Computed values

Compound & Symmetry & Method & Remark & Result \\
\hline
spinel CdAl2O4 & Fd-3m & r2SCAN+D3(BJ) & - & conventional cell volume 582.4 Å³; number of formula units Z 8; volume per atom 10.40 Å³ \\
orthorhombic Fe2Mo3O12 & - & r2SCANh & - & unit cell volume 1113 Å³; number of atoms in the cell 68; volume per atom 16.37 Å³ \\
KAu & Fm-3m & DFT (r2SCAN) & - & volume of the unit cell (Z = 4) 295.0 Å³; volume per atom 36.87 Å³ \\
Mn2AuSi & #123 & DFT (PBEsol) & - & unit cell volume (Z = 1) 52.19 Å³ \\
BaAgAuSnSe4 & #5 & r2SCAN+rVV10 & - & unit cell volume (Z = 2) 453.9 Å³ \\
InGaAl2O6 & Cm & DFT (LDA) & - & unit-cell volume (20 atoms) 213.9 Å³; volume per atom 10.69 Å³ \\
Rb2VI6O18 & P-1 & PBE+U & - & unit cell volume (Z = 1) 462.5 Å³ \\
AlN & - & SevenNet-0+D3(BJ) (machine-learned potential) & - & unit cell volume (Z = 2) 41.58 Å³ \\
PtNiAl2 & #225 & PET-OMAD-S (machine-learned potential) & - & unit cell volume 209.7 Å³; number of formula units Z 4 \\
CuMoF6 & #148 & SevenNet-0 (machine-learned potential) & doubtful: it relaxed to a cell whose proportions differ from the given one's by over 8% & unit-cell volume (hexagonal axes, 24 atoms) 362.9 Å³; volume per atom 15.12 Å³ \\
FeTi2Ga2 & #127 & DFT (PBEsol) & - & unit-cell volume (Z = 2) 145.9 Å³ \\
ScIn2AlO6 & C2/m & r2SCAN+D3(BJ)-ATM & - & volume of the unit cell 219.1 Å³; number of atoms in the cell 20 \\
Sc3Se3S & P-1 & r2SCAN+rVV10 & - & cell volume V (14 atoms) 304.8 Å³ \\
CuAg3Hg2Si2S8 & P1 & PET-OMat-S (machine-learned potential) & - & volume of the unit cell (16 atoms) 353.5 Å³ \\
ZrTiVO6 & #5 & r2SCAN+U & - & unit-cell volume (18 atoms) 197.3 Å³ \\
BaCd2In2 & #139 & DFT (PBEsol) & - & volume of the conventional unit cell 278.4 Å³; number of formula units Z 2; volume per atom 27.84 Å³ \\